DFT results

SevenNet-0 (machine-learned potential) gives LaMgGa [P-6m2] a unit cell volume (3 atoms) of 76.63 Å³.

DFT-r2SCAN gives Cu3 Ti2 [P4/nmm, tetragonal] a volume of the unit cell of 135.4 Å³ and a number of formula units Z of 2.

rigid-ion Morse (force field) gives SrCaTi2O6 [I-42m] a unit-cell volume of 234.0 Å³ and a number of formula units Z of 2.

DFT-HSE06 predicts that Ag1 Ga1 Hg2 S4 [I-42m, tetragonal] has a unit cell volume of 381.0 Å³ and a number of atoms in the cell of 16.

DFT (LDA) gives Co1 Ir1 [R-3m, rhombohedral] a volume of the conventional unit cell (hexagonal axes) of 72.79 Å³, a number of atoms in the cell of 6 and a volume per atom of 12.13 Å³.

MACE-MPA-0 (machine-learned potential) predicts that Ba3 Ca1 O6 Sr2 [C2, monoclinic] has a unit-cell volume (24 atoms) of 460.1 Å³ and a volume per atom of 19.17 Å³.

r2SCAN+rVV10 predicts that NaSnS2 [R-3m] has a conventional cell volume (hexagonal axes, Z = 3) of 259.6 Å³.

DFT-HSE06 predicts that cesium hexafluorogermanate [Fm-3m, cubic] has a cell volume V (36 atoms) of 761.0 Å³ and a volume per atom of 21.14 Å³.

DFT-r2SCAN gives Al1 Ru4 Sc3 [Pmmm, orthorhombic] a cell volume (8 atoms) of 124.2 Å³.

MACE-MPA-0+D3(BJ) (machine-learned potential) predicts that Au1 Nb1 O7 Se2 [Cmcm, orthorhombic] has a volume of the unit cell (44 atoms) of 630.5 Å³.

r2SCAN-L predicts that Ag1 Pt2 Sc1 [P4/mmm, tetragonal] has a cell volume V (Z = 1) of 66.55 Å³.

DFT-PBE predicts that O6 Si1 Sn1 W1 [R3, rhombohedral] has a cell volume V (hexagonal axes) of 360.1 Å³ and a number of atoms in the cell of 27.

DFT-r2SCAN predicts that BeAg2SnTeS3 [P1] has a cell volume V of 185.8 Å³ and a number of formula units Z of 1.

r2SCAN+D4 predicts that H2 Hf1 O6 Te1 [P1, triclinic] has a cell volume V of 116.7 Å³, a number of atoms in the cell of 10 and a volume per atom of 11.67 Å³.

SevenNet-0 (machine-learned potential) predicts that Sr4Li4CuAg3O8 [Pm] has a unit cell volume of 309.6 Å³ and a number of formula units Z of 1.

SevenNet-0 (machine-learned potential) predicts that La1 Nb2 O8 Y1 [C2, monoclinic] has a volume of the conventional unit cell (Z = 2) of 325.7 Å³.

r2SCAN+SOC gives Al3 Hf3 Pd2 [P-62m, hexagonal] a cell volume of 145.8 Å³ and a number of atoms in the cell of 8.

DFT-r2SCAN gives Ce1 Ge2 Ni2 Sc1 [P-3m1, trigonal] a conventional cell volume of 105.8 Å³, a number of atoms in the cell of 6 and a volume per atom of 17.63 Å³.

r2SCAN+rVV10 predicts that Na2 Ni1 Sn1 Te4 [I-4, tetragonal] has a unit cell volume of 483.9 Å³ and a number of formula units Z of 2.

MACE-MPA-0 (machine-learned potential) gives Ag5 Ca1 [P6/mmm, hexagonal] a unit cell volume (6 atoms) of 130.3 Å³.

DFT-PBE predicts that Al1 As2 Sc1 [P3m1, trigonal] has a unit cell volume of 105.0 Å³, a number of formula units Z of 1 and a volume per atom of 26.24 Å³.

PET-MAD-S 1.6 (machine-learned potential) gives In3Ga2AlN6 [Cm] a cell volume V (Z = 2) of 316.5 Å³ and a volume per atom of 13.19 Å³.

r2SCAN+rVV10 predicts that SrRu2O6 [P-31m] has a cell volume V (9 atoms) of 120.3 Å³ and a volume per atom of 13.36 Å³.

DFT-PBEsol predicts that I2 Li2 O8 [P1, triclinic] has a unit cell volume (Z = 1) of 177.0 Å³.